## FeNbO4 (Pnc2)
r2SCAN+U results
bulk over shear modulus: 2.50
longitudinal sound speed: 7.40 km/s
transverse sound speed: 3.78 km/s
mean sound speed: 4.23 km/s
Debye temperature: 567 K
minimum lattice thermal conductivity: 1.7 W/(m K)

## Mg14ZnAl (Amm2)
DFT-r2SCAN results
remark: metallic, and in good metals electrons carry most of the heat
bulk over shear modulus: 1.86
longitudinal sound speed: 5.90 km/s
transverse sound speed: 3.30 km/s
mean sound speed: 3.67 km/s
Debye temperature: 394 K
minimum lattice thermal conductivity: 0.90 W/(m K)

## GaP3O9 (Cc)
DFT-r2SCAN results
bulk over shear modulus: 1.29
longitudinal sound speed: 6.59 km/s
transverse sound speed: 4.06 km/s
mean sound speed: 4.48 km/s
Debye temperature: 583 K
minimum lattice thermal conductivity: 1.6 W/(m K)

## CuZn5 (Amm2)
DFT-r2SCAN results
remark: metallic, and in good metals electrons carry most of the heat
bulk over shear modulus: 1.89
longitudinal sound speed: 4.77 km/s
transverse sound speed: 2.66 km/s
mean sound speed: 2.96 km/s
Debye temperature: 370 K
minimum lattice thermal conductivity: 0.99 W/(m K)

## Ta3Mn7FeAl (P3m1)
DFT-r2SCAN results
remark: metallic, and in good metals electrons carry most of the heat
bulk over shear modulus: 1.33
longitudinal sound speed: 5.09 km/s
transverse sound speed: 3.12 km/s
mean sound speed: 3.44 km/s
Debye temperature: 430 K
minimum lattice thermal conductivity: 1.1 W/(m K)

## C2H4F2O6Pb2S2 (C2/c)
r2SCAN+rVV10 results
bulk over shear modulus: 3.07
longitudinal sound speed: 3.76 km/s
transverse sound speed: 1.79 km/s
mean sound speed: 2.02 km/s
Debye temperature: 263 K
minimum lattice thermal conductivity: 0.79 W/(m K)

## ErAuSn (P63mc)
DFT-r2SCAN results
remark: metallic, and in good metals electrons carry most of the heat
bulk over shear modulus: 1.87
longitudinal sound speed: 3.61 km/s
transverse sound speed: 2.02 km/s
mean sound speed: 2.25 km/s
Debye temperature: 235 K
minimum lattice thermal conductivity: 0.53 W/(m K)

## ScPSe4 (C2/m)
r2SCAN+rVV10 results
bulk over shear modulus: 1.99
longitudinal sound speed: 3.11 km/s
transverse sound speed: 1.71 km/s
mean sound speed: 1.90 km/s
Debye temperature: 192 K
minimum lattice thermal conductivity: 0.42 W/(m K)

## Sr3Mg (P4/mmm)
DFT-r2SCAN results
remark: metallic, and in good metals electrons carry most of the heat
bulk over shear modulus: 1.69
longitudinal sound speed: 3.23 km/s
transverse sound speed: 1.86 km/s
mean sound speed: 2.07 km/s
Debye temperature: 171 K
minimum lattice thermal conductivity: 0.30 W/(m K)

## Ba2Pd4AuGe3 (P-4m2)
DFT-r2SCAN results
remark: metallic, and in good metals electrons carry most of the heat
bulk over shear modulus: 4.53
longitudinal sound speed: 3.61 km/s
transverse sound speed: 1.49 km/s
mean sound speed: 1.69 km/s
Debye temperature: 181 K
minimum lattice thermal conductivity: 0.48 W/(m K)

## Sc3PdPt2In3 (P-62m)
DFT-r2SCAN results
remark: metallic, and in good metals electrons carry most of the heat
bulk over shear modulus: 2.78
longitudinal sound speed: 4.29 km/s
transverse sound speed: 2.12 km/s
mean sound speed: 2.38 km/s
Debye temperature: 264 K
minimum lattice thermal conductivity: 0.66 W/(m K)

## MgIn3 (I4/mmm)
DFT-r2SCAN results
remark: metallic, and in good metals electrons carry most of the heat
bulk over shear modulus: 4.37
longitudinal sound speed: 3.04 km/s
transverse sound speed: 1.27 km/s
mean sound speed: 1.44 km/s
Debye temperature: 148 K
minimum lattice thermal conductivity: 0.37 W/(m K)

## Ba5Sr5Bi6 (Amm2)
r2SCAN+rVV10 results
remark: metallic, and in good metals electrons carry most of the heat
bulk over shear modulus: 1.48
longitudinal sound speed: 3.00 km/s
transverse sound speed: 1.79 km/s
mean sound speed: 1.98 km/s
Debye temperature: 171 K
minimum lattice thermal conductivity: 0.31 W/(m K)

## Pd3Ga2 (I4/mmm)
DFT-r2SCAN results
remark: metallic, and in good metals electrons carry most of the heat
bulk over shear modulus: 4.62
longitudinal sound speed: 4.46 km/s
transverse sound speed: 1.83 km/s
mean sound speed: 2.07 km/s
Debye temperature: 252 K
minimum lattice thermal conductivity: 0.76 W/(m K)

## Mg2PtSn2 (P-1)
DFT-r2SCAN results
remark: metallic, and in good metals electrons carry most of the heat
bulk over shear modulus: 3.84
longitudinal sound speed: 3.25 km/s
transverse sound speed: 1.43 km/s
mean sound speed: 1.61 km/s
Debye temperature: 171 K
minimum lattice thermal conductivity: 0.43 W/(m K)

## Ca2IrSi2 (C2/m)
DFT-r2SCAN results
remark: metallic, and in good metals electrons carry most of the heat
bulk over shear modulus: 1.39
longitudinal sound speed: 5.17 km/s
transverse sound speed: 3.13 km/s
mean sound speed: 3.46 km/s
Debye temperature: 377 K
minimum lattice thermal conductivity: 0.85 W/(m K)

## C8H10Br3Cu2NO2 (P-1)
r2SCAN+rVV10 results
bulk over shear modulus: 3.12
longitudinal sound speed: 2.95 km/s
transverse sound speed: 1.40 km/s
mean sound speed: 1.57 km/s
Debye temperature: 204 K
minimum lattice thermal conductivity: 0.61 W/(m K)

## Li4PbMnO6 (C2)
r2SCAN+U results
bulk over shear modulus: 1.94
longitudinal sound speed: 5.35 km/s
transverse sound speed: 2.96 km/s
mean sound speed: 3.29 km/s
Debye temperature: 460 K
minimum lattice thermal conductivity: 1.4 W/(m K)

## Tm2RuB6 (Pbam)
DFT-r2SCAN results
remark: metallic, and in good metals electrons carry most of the heat
bulk over shear modulus: 1.08
longitudinal sound speed: 7.35 km/s
transverse sound speed: 4.73 km/s
mean sound speed: 5.20 km/s
Debye temperature: 711 K
minimum lattice thermal conductivity: 2.0 W/(m K)

## Au3AsS3 (R3c)
DFT-r2SCAN results
bulk over shear modulus: 3.11
longitudinal sound speed: 2.48 km/s
transverse sound speed: 1.18 km/s
mean sound speed: 1.32 km/s
Debye temperature: 140 K
minimum lattice thermal conductivity: 0.34 W/(m K)

## HfZrBiAs (P-6m2)
DFT-r2SCAN results
remark: metallic, and in good metals electrons carry most of the heat
bulk over shear modulus: 1.83
longitudinal sound speed: 4.34 km/s
transverse sound speed: 2.44 km/s
mean sound speed: 2.71 km/s
Debye temperature: 285 K
minimum lattice thermal conductivity: 0.64 W/(m K)

## AgSn2As3 (Cc)
r2SCAN+rVV10 results
remark: metallic, and in good metals electrons carry most of the heat
bulk over shear modulus: 2.59
longitudinal sound speed: 3.93 km/s
transverse sound speed: 1.99 km/s
mean sound speed: 2.23 km/s
Debye temperature: 220 K
minimum lattice thermal conductivity: 0.48 W/(m K)

## Sr3MgTa2O9 (P-3m1)
DFT-r2SCAN results
bulk over shear modulus: 1.64
longitudinal sound speed: 6.42 km/s
transverse sound speed: 3.72 km/s
mean sound speed: 4.13 km/s
Debye temperature: 525 K
minimum lattice thermal conductivity: 1.4 W/(m K)

## Zr2Ni6Al (P-3m1)
DFT-r2SCAN results
remark: metallic, and in good metals electrons carry most of the heat
bulk over shear modulus: 3.93
longitudinal sound speed: 5.54 km/s
transverse sound speed: 2.42 km/s
mean sound speed: 2.73 km/s
Debye temperature: 343 K
minimum lattice thermal conductivity: 1.0 W/(m K)

## C12H24N3O12Tb (R3)
r2SCAN+rVV10 results
bulk over shear modulus: 1.69
longitudinal sound speed: 4.09 km/s
transverse sound speed: 2.35 km/s
mean sound speed: 2.61 km/s
Debye temperature: 383 K
minimum lattice thermal conductivity: 1.2 W/(m K)

## BaAgTaS4 (P21/m)
r2SCAN+rVV10 results
bulk over shear modulus: 2.25
longitudinal sound speed: 3.08 km/s
transverse sound speed: 1.63 km/s
mean sound speed: 1.82 km/s
Debye temperature: 184 K
minimum lattice thermal conductivity: 0.41 W/(m K)

## Sr2ZnN2 (I4/mmm)
DFT-r2SCAN results
bulk over shear modulus: 1.92
longitudinal sound speed: 5.12 km/s
transverse sound speed: 2.84 km/s
mean sound speed: 3.16 km/s
Debye temperature: 353 K
minimum lattice thermal conductivity: 0.84 W/(m K)

## Pt2As (P6_3/mmc)
DFT-r2SCAN results
remark: metallic, and in good metals electrons carry most of the heat
bulk over shear modulus: 3.44
longitudinal sound speed: 4.16 km/s
transverse sound speed: 1.90 km/s
mean sound speed: 2.15 km/s
Debye temperature: 248 K
minimum lattice thermal conductivity: 0.67 W/(m K)

## Ti8Co3Ag (P4/mmm)
DFT-r2SCAN results
remark: metallic, and in good metals electrons carry most of the heat
bulk over shear modulus: 1.87
longitudinal sound speed: 6.11 km/s
transverse sound speed: 3.42 km/s
mean sound speed: 3.80 km/s
Debye temperature: 458 K
minimum lattice thermal conductivity: 1.2 W/(m K)

## YTiCo (P4/nmm)
DFT-r2SCAN results
remark: metallic, and in good metals electrons carry most of the heat
bulk over shear modulus: 4.91
longitudinal sound speed: 4.54 km/s
transverse sound speed: 1.82 km/s
mean sound speed: 2.06 km/s
Debye temperature: 230 K
minimum lattice thermal conductivity: 0.64 W/(m K)

## NaBiWO4(SeO4) (I-4)
DFT-r2SCAN results
bulk over shear modulus: 2.47
longitudinal sound speed: 4.35 km/s
transverse sound speed: 2.23 km/s
mean sound speed: 2.50 km/s
Debye temperature: 316 K
minimum lattice thermal conductivity: 0.89 W/(m K)

## Fe7InN2 (Fm-3m)
DFT-r2SCAN results
remark: metallic, and in good metals electrons carry most of the heat
bulk over shear modulus: 2.56
longitudinal sound speed: 6.16 km/s
transverse sound speed: 3.12 km/s
mean sound speed: 3.50 km/s
Debye temperature: 463 K
minimum lattice thermal conductivity: 1.4 W/(m K)